First-principles data

Calculations on HfVI$_6$ (space group R3, No. 146) with r2SCAN+U yield a modulus of rigidity of 7 GPa and a Young's modulus E of 16 GPa. Calculations on LiCe$_2$Ag$_3$S$_6$ (space group C2/m, No. 12) with r2SCAN yield an electronic band gap at the r2SCAN level without SOC of 0.58 eV. With r2SCAN, we obtain for Pd$_3$Au$_3$Al$_2$ (space group P-62m, No. 189) a mean net atomic charge of Pd from Bader analysis of -0.78 e, a mean net atomic charge of Au from Bader analysis of -0.45 e and a mean net atomic charge of Al from Bader analysis of 1.85 e. Calculations on the (103) surface plane of CaAu$_2$Si$_2$ (space group I4/mmm, No. 139) (Au-terminated, with Si beneath) with r2SCAN yield a specific surface energy of 0.82 J m⁻². With r2SCAN with spin–orbit coupling, we obtain for Ca$_2$HgBr$_6$ (space group C2/m, No. 12) a r2SCAN gap with SOC of 2.31 eV. Calculations on CuTaS$_3$ (space group P2$_1$/m, No. 11) with r2SCAN+rVV10 yield a formation energy relative to the convex hull of 59 meV/atom, a cohesive energy (E$_{coh}$) of 5.20 eV atom⁻¹, a ρ$_{calc}$ of 5.63 g cm⁻³ and a formation energy E$_f$ calculated with spin–orbit coupling (SOC) of -0.853 eV atom⁻¹. With r2SCAN+rVV10, we obtain for Ba$_6$Pd$_2$I$_3$Cl (space group C2/m, No. 12) a mean net atomic charge of Ba from Bader analysis of 1.22 e, a mean net atomic charge of Pd from Bader analysis of -1.88 e, a mean net atomic charge of I from Bader analysis of -0.88 e and a mean net atomic charge of Cl from Bader analysis of -0.91 e. With r2SCAN+rVV10, we obtain for AsOF (space group Cc, No. 9) an average second-order on-site IFC of As atoms of 399 N/m, an average second-order on-site IFC of O atoms of 257 N/m and an average second-order on-site IFC of F atoms of 125 N/m. Calculations on PtSi$_2$ (space group Pnnm, No. 58) with r2SCAN yield an ε$_2$^inter(0.5 eV) of 27, an ε$_2$^inter(0.75 eV) of 23, an ε$_2$^inter(1 eV) of 17, an ε$_2$^inter(1.25 eV) of 11, an ε$_2$^inter(1.5 eV) of 6.8 and an ε$_2$^inter(2 eV) of 7.1. With r2SCAN, we obtain for LaY$_4$Cu$_5$ (space group P4/mmm, No. 123) a principal EFG component V$_{zz}$ at the La site of -9.70 ×10²¹ V/m², a η$_Q$(La) of 0.00, a size of the La NMR quadrupolar coupling C$_Q$ of 48.3 MHz and a highest ν$_{NQR}$(La) of 10.4 MHz. With MS0, we obtain for Zr$_2$InN (space group R-3m, No. 166) (remark: doubtful: it includes the strain energy of another functional's geometry) an enthalpy of formation of -1.14 eV atom⁻¹. With PBEsol, we obtain for Sb$_3$O$_4$Br (space group P4/mmm, No. 123) a harmonic mean of the directional hole effective masses of 1.311 m0, a G$_{Hill}$ of 42.05 GPa, a Hill Young's modulus E$_H$ of 106.6 GPa, an elastic stiffness coefficient c$_{11}$ of 163.8 GPa and an elastic stiffness coefficient c$_{12}$ of 97.54 GPa.